DFT results

SevenNet-l3i5 (machine-learned potential) gives LaAuGa in P6₃/mmc a cell volume V (6 atoms) of 146.8 Å³ and a volume per atom of 24.46 Å³.
revPBE+D3(BJ) predicts that Rb₂PbSnBr₆ in P4/mmm has a unit cell volume (10 atoms) of 405.8 Å³.
r²SCAN predicts that TaIrRhZn in I4̄m2 has a unit cell volume (8 atoms) of 117.8 Å³.
r²SCAN+rVV10 predicts that CdZn in Fd3̄m has a volume of the unit cell of 291.1 Å³ and a number of formula units Z of 8.
r²SCAN predicts that Sr₃Ir in Cmcm has a conventional cell volume of 586.4 Å³ and a number of formula units Z of 4.
GGA-PBE gives NbW2 in Fmmm a cell volume (12 atoms) of 200.1 Å³ and a volume per atom of 16.67 Å³.
r²SCAN+rVV10 predicts that La4AsO2 in P-3 has a volume of the conventional unit cell (63 atoms) of 1509 Å³ and a volume per atom of 23.96 Å³.
r²SCAN gives Pd7Cu in Fm-3m a volume of the conventional unit cell of 465.9 Å³ and a number of formula units Z of 4.
r²SCAN predicts that ZnAl₃ON₃ in P3m1 has a unit-cell volume (8 atoms) of 85.36 Å³ and a volume per atom of 10.67 Å³.
vdW-DF2 gives Sc₄GaSeS₂ in P2/m a cell volume (Z = 1) of 165.6 Å³ and a volume per atom of 20.70 Å³.
GGA-PBEsol gives germanium (Ge) in P6₃/mmc a unit cell volume of 73.90 Å³, a number of atoms in the cell of 4 and a volume per atom of 18.47 Å³.
revPBE gives La3Te4 in I-43d a unit cell volume (28 atoms) of 931.0 Å³.